Computed values

Formula & Space group & Functional & Remark & Result \\
\hline
C10H10CuN6O6 & P-1, No. 2 & r²SCAN+rVV10 & - & elastic stiffness constant C11 14.7 GPa; elastic stiffness constant C12 11.8 GPa; elastic stiffness constant C13 13.7 GPa; elastic stiffness constant C22 28.7 GPa; elastic stiffness constant C23 33.9 GPa; elastic stiffness constant C33 75.8 GPa \\
Lu3Ni2Ge3 & Cmcm, No. 63 & r²SCAN & - & elastic stiffness constant C11 222 GPa; elastic stiffness constant C12 66.9 GPa; elastic stiffness constant C13 71.1 GPa; elastic stiffness constant C22 198 GPa; elastic stiffness constant C23 57.3 GPa; elastic stiffness constant C33 202 GPa \\
low-temperature GeS2 & Fdd2, No. 43 & r²SCAN+rVV10 & - & elastic stiffness constant C11 56.0 GPa; elastic stiffness constant C12 12.4 GPa; elastic stiffness constant C13 19.6 GPa; elastic stiffness constant C22 72.4 GPa; elastic stiffness constant C23 7.5 GPa; elastic stiffness constant C33 23.6 GPa \\
Bi3ScS6 & P21/m, No. 11 & r²SCAN+rVV10 & - & elastic stiffness constant C44 14.1 GPa; elastic stiffness constant C55 11.9 GPa; elastic stiffness constant C66 5.5 GPa; elastic stiffness constant C15 -3.8 GPa; elastic stiffness constant C25 3.7 GPa; elastic stiffness constant C35 1.0 GPa \\
Pd4In3 & R-3, No. 148 & r²SCAN & - & elastic stiffness constant C11 176 GPa; elastic stiffness constant C12 99.2 GPa; elastic stiffness constant C13 94.0 GPa; elastic stiffness constant C33 217 GPa; elastic stiffness constant C44 18.5 GPa; elastic stiffness constant C14 -11.8 GPa \\
VMnIr2 & P4/mmm, No. 123 & r²SCAN & - & elastic stiffness constant C11 354 GPa; elastic stiffness constant C12 161 GPa; elastic stiffness constant C13 190 GPa; elastic stiffness constant C33 365 GPa; elastic stiffness constant C44 170 GPa; elastic stiffness constant C66 195 GPa \\
CaNiRhGe2 & I-4m2 & r²SCAN & - & elastic stiffness constant C11 163 GPa; elastic stiffness constant C12 57.1 GPa; elastic stiffness constant C13 82.6 GPa; elastic stiffness constant C33 154 GPa; elastic stiffness constant C44 59.9 GPa; elastic stiffness constant C66 38.0 GPa \\
ordered LaSn0.5Ge0.5 & P21/m, No. 11 & r²SCAN & - & elastic stiffness constant C44 60.1 GPa; elastic stiffness constant C55 37.9 GPa; elastic stiffness constant C66 29.1 GPa; elastic stiffness constant C15 -7.5 GPa; elastic stiffness constant C25 12.1 GPa; elastic stiffness constant C35 2.9 GPa \\
CsInF4·2H2O & C2/c, No. 15 & r²SCAN & - & elastic stiffness constant C44 7.9 GPa; elastic stiffness constant C55 14.1 GPa; elastic stiffness constant C66 13.6 GPa; elastic stiffness constant C15 2.2 GPa; elastic stiffness constant C25 1.8 GPa; elastic stiffness constant C35 0.7 GPa \\
K2Te3 & Pnma, No. 62 & r²SCAN+rVV10 & - & elastic stiffness constant C11 36.7 GPa; elastic stiffness constant C12 9.9 GPa; elastic stiffness constant C13 17.1 GPa; elastic stiffness constant C22 35.4 GPa; elastic stiffness constant C23 9.0 GPa; elastic stiffness constant C33 22.5 GPa \\
Mg3Pt2Ag & Cmmm, No. 65 & r²SCAN & elastically unstable & elastic stiffness constant C11 199 GPa; elastic stiffness constant C12 43.7 GPa; elastic stiffness constant C13 78.0 GPa; elastic stiffness constant C22 175 GPa; elastic stiffness constant C23 81.5 GPa; elastic stiffness constant C33 190 GPa \\
YMoRu & Imma, No. 74 & r²SCAN & - & elastic stiffness constant C11 223 GPa; elastic stiffness constant C12 112 GPa; elastic stiffness constant C13 168 GPa; elastic stiffness constant C22 263 GPa; elastic stiffness constant C23 106 GPa; elastic stiffness constant C33 215 GPa \\
Ni2FePdO6 & R3, No. 146 & r²SCAN+U & - & elastic stiffness constant C11 306 GPa; elastic stiffness constant C12 162 GPa; elastic stiffness constant C13 143 GPa; elastic stiffness constant C33 273 GPa; elastic stiffness constant C44 66.7 GPa; elastic stiffness constant C14 7.7 GPa \\
Mg2FePt9 & P4/mmm, No. 123 & r²SCAN & - & elastic stiffness constant C11 302 GPa; elastic stiffness constant C12 176 GPa; elastic stiffness constant C13 177 GPa; elastic stiffness constant C33 301 GPa; elastic stiffness constant C44 114 GPa; elastic stiffness constant C66 113 GPa \\
Sc3SiN & Pm-3m, No. 221 & r²SCAN & - & elastic stiffness constant C11 267 GPa; elastic stiffness constant C12 54.2 GPa; elastic stiffness constant C44 83.1 GPa \\
ZrTe2S & P21/m, No. 11 & r²SCAN+rVV10 & - & elastic stiffness constant C11 55.0 GPa; elastic stiffness constant C12 10.9 GPa; elastic stiffness constant C13 5.2 GPa; elastic stiffness constant C22 81.8 GPa; elastic stiffness constant C23 14.5 GPa; elastic stiffness constant C33 43.9 GPa \\